When monoclinic Ca2Ir2Sn2B (calcium iridium tin boride) (C2/m) is calculated with DFT (r2SCAN), the average QTAIM atomic volume of Ca is 14.4 Å3, the average QTAIM atomic volume of Ir is 28.0 Å3, the average QTAIM atomic volume of Sn is 27.1 Å3 and the average QTAIM atomic volume of B is 10.9 Å3.

When tetragonal Fe-Co-Pt compound Fe3CoPt2 (P4/mmm) is calculated with DFT (r2SCAN), the mean atomic volume is 13.1 A^3/atom.

We ran DFT (r2SCAN) on rhombohedral La-Y-Mg compound La2YMg9 (R-3m) and found that its absorption cross section per particle volume (C_abs/V) for a small sphere immersed in water, 400 to 700 nm is 19 μm²/μm³ and its absorption cross section per particle volume (C_abs/V) for a small sphere immersed in water, 700 to 1350 nm is 5.1 μm²/μm³.

We ran r²SCAN+rVV10 on RbYHgS3 (Cmcm) and found that its distance to the convex hull is 33 meV/atom, its cohesive energy is 4.03 eV per atom, its ρ_calc is 4.91 g/cm³ and its DFT+SOC formation energy is -1.511 eV per atom.